First-principles data

ZrInN2 (P4/nmm), superlattice with a 2 + 2 repeat / DFT-LDA / volume per atom 12.1 Å³ per atom
Li3Si (P63/mmc) / GGA-PBE / volume per atom 16.6 Å³ per atom
SrSn2ICl5 (Ama2) / r2SCAN+rVV10 / volume per atom 28.2 Å³ per atom
CaNi3Zn2 (Cmmm) / r²SCAN / volume per atom 14.5 Å³ per atom
Ca2MnCoSi2 (P-4m2) / r²SCAN / volume per atom 19.4 Å³ per atom
strontium diboride (P6/mmm) / MACE-MPA-0 (machine-learned potential) / volume per atom 13.9 Å³ per atom
BaMg2PbSn (P4/nmm) / r2SCAN+rVV10 / volume per atom 29.7 Å³ per atom
Ta2CN (P-62m), 1 + 1 superlattice / LAK / volume per atom 12.1 Å³ per atom